MgIn2O4 (magnesium indium oxide) [#64] by r2SCAN → computed band gap 1.26 eV
SiO2 (silica) [#72] by mBJ → computed band gap 8.55 eV [experiment: SiO2 (amorphous, fused silica): band gap 8.7 eV]
K3O3N [#108] by HSE06 → computed band gap 1.31 eV
La2NiCdO6 [R3], R3 order with 71% unlike pairs by PBE0 → computed band gap 3.63 eV